First-principles data

crystal; space group; functional; result
triclinic Nb4 Ni2 S8 Se1 Te3; P1; r2SCAN+D3(BJ); "unit cell volume 375.8 Å³; number of formula units Z 1"
orthorhombic Al2 Ir1 Ti8; Immm; DFT-r2SCAN; "unit cell volume (Z = 2) 370.7 Å³; volume per atom 16.85 Å³"
tetragonal Ag1 Hg2 In1 Se4; I-42m; HISS; "unit cell volume 452.8 Å³; number of formula units Z 2"
rosiaite-type PbSb2O6; -; DFT-r2SCAN; unit cell volume (Z = 1) 132.3 Å³